Calculated properties

| Formula | Case | experimental value | Method | Result |
|---|---|---|---|---|
| cementite-type Cr₃C | - | - | r²SCAN | volume 10 Å³ per atom |
| zinc-blende GaP | (001) biaxial strain, ε = -1.2% | unstrained GaP (F-43m): smallest direct gap = 2.74 eV | PBE0@PBE | calculated smallest direct gap 3.563 eV |